Computed values

DFT-r2SCAN gives BaCu(CO3)F2 [Pbcm] a local magnetic moment on Cu of 0.72 μ_B and a local magnetic moment on F of 0.07 μ_B.